DFT results

Zr$_{2}$Ru$_{3}$Sb$_{2}$(01-12) surface (space group R3m, no. 160), terminated by a half-occupied layer of Ru over 2 Sb / r2SCAN meta-GGA / WF: 4.6 eV
TaPd$_{2}$(001) surface (space group I4/mmm, no. 139) / r2SCAN meta-GGA / WF: 5.1 eV
NbO-type WN(110) surface, terminated by a half-occupied layer of W$_{2}$N$_{2}$ over WN / r2SCAN meta-GGA / WF: 3.9 eV [lab value: WN (phase not stated): work function = 5 eV (capacitor top electrode material)]
LiAg$_{6}$F$_{12}$(10-10) surface (space group R-3, no. 148) / r2SCAN meta-GGA / WF: 6.8 eV
La$_{2}$CuAl$_{7}$(001) surface (space group P4mm, no. 99), terminated by La over Al, 2 Al and Cu / r2SCAN meta-GGA / WF: 2.5 eV
CrAsS$_{4}$, 2D sheet / rev-vdW-DF2 / WF: 6.0 eV
Hf$_{2}$NbC$_{3}$(10-11) surface (space group P-3m1, no. 164), terminated by C over Nb / r2SCAN meta-GGA / WF: 4.8 eV
Zr$_{7}$S$_{12}$(011) surface (space group P-1, no. 2), terminated by 2 S over 2 S, 2 Zr, 2 S and 2 Zr / r2SCAN meta-GGA / WF: 4.9 eV